DFT results

Within r2SCAN meta-GGA, orthorhombic La2RhP (Amm2) is found to have a density of states at the Fermi level of 0.18 per eV per atom. tetragonal ordered Y2Mg0.5Zn0.5 (P4/mmm) was studied in r2SCAN meta-GGA, where its density of states at the Fermi level equals 0.86 per eV per atom.